According to GFN1-xTB (tight binding), hexagonal cobalt zirconium silicide Co6ZrSi4 (P-6m2) has a cell volume (11 atoms) of 137.9 Å³.
According to SCAN+rVV10, orthorhombic sodium bismuth hafnium oxide NaBiHf2O6 (Imm2) has a volume of the conventional unit cell of 257.5 Å³ and a number of atoms in the cell of 20.
At the r2SCAN level, orthorhombic AgInOCl2 (Pmmn) shows a unit cell volume of 208.8 Å³ and a number of atoms in the cell of 10.
At the r2SCAN+rVV10 level, tetragonal beryllium tin antimonide BeSnSb2 (I-42d) shows a volume of the conventional unit cell of 445.0 Å³ and a number of formula units Z of 4.
According to SG4, hexagonal Zr4GeC2As (P-6m2) has a cell volume (8 atoms) of 128.4 Å³ and a volume per atom of 16.06 Å³.
According to LAK, trigonal NbSiC2 (P3m1) has a unit cell volume of 149.0 Å³ and a number of formula units Z of 3.
At the r2SCAN level, monoclinic Cs2Ba3Mo3Re2O20 (Cc) shows a cell volume (Z = 4) of 2185 Å³.
According to PET-OMAD-S (machine-learned potential), orthorhombic Cu3SbSe4 (Pmm2) has a volume of the conventional unit cell (Z = 1) of 178.2 Å³.
According to r2SCAN+U, triclinic MgMn2Sb4O12 (P1) has a unit-cell volume (Z = 1) of 249.5 Å³.
At the PET-OMAD-S (machine-learned potential) level, orthorhombic strontium titanium oxide SrTiO3 (Amm2) shows a volume of the unit cell of 117.9 Å³, a number of atoms in the cell of 10 and a volume per atom of 11.79 Å³.
At the r2SCAN level, orthorhombic La-Rh-Ir compound La2RhIr (Amm2) shows a volume of the unit cell of 190.1 Å³ and a number of formula units Z of 2.
At the PBE level, Ho3Co3Ge4 (I-43d) shows a volume of the unit cell of 733.2 Å³, a number of formula units Z of 4 and a volume per atom of 18.33 Å³.
According to r2SCAN, Na2Sr3Pd (Cmmm) has a unit cell volume (12 atoms) of 504.7 Å³.
According to PET-OMat-S+D3(BJ) (machine-learned potential), tetragonal cadmium magnesium selenide Cd2Mg3Se5 (I-4m2) has a unit-cell volume of 539.4 Å³ and a number of formula units Z of 2.
According to MACE-MPA-0 (machine-learned potential), tetragonal Zr-Ru-Zn compound Zr3RuZn2 (P4/mmm) has a cell volume of 108.3 Å³ and a number of atoms in the cell of 6.
At the PET-OMAD-S (machine-learned potential) level, trigonal rubidium zinc lutetium bromide RbZnLuBr6 (P312) shows a cell volume of 309.8 Å³ and a number of atoms in the cell of 9.
At the vdW-DF2 level, monoclinic Bi3SbTe6 (Cm) shows a conventional cell volume (20 atoms) of 807.3 Å³.
At the MACE-MPA-0 (machine-learned potential) level, Cd4SeTe3 (R3m) shows a cell volume (hexagonal axes, 24 atoms) of 843.2 Å³ and a volume per atom of 35.13 Å³.
At the r2SCAN level, tetragonal V-Sn compound V2Sn (I4/mmm) shows a unit-cell volume of 94.03 Å³ and a number of formula units Z of 2.
At the PET-OMat-S (machine-learned potential) level, omega-phase Ti shows a unit-cell volume of 51.43 Å³ and a number of atoms in the cell of 3.
According to PBEsol, rhombohedral ordered Ti0.2Hf0.8 (R-3m) has a unit cell volume (hexagonal axes, 15 atoms) of 306.8 Å³.
At the r2SCAN level, cubic W-Nb compound W3Nb (Pm-3m) shows a volume of the conventional unit cell (Z = 1) of 67.14 Å³.
According to MACE-MPA-0 (machine-learned potential), monoclinic YTeS (Cm) has a cell volume of 352.5 Å³ and a number of formula units Z of 4.
According to PBEsol, tetragonal Ag-Cu-Sn compound Ag2CuSn (P4/mmm) has a unit cell volume of 67.25 Å³ and a number of formula units Z of 1.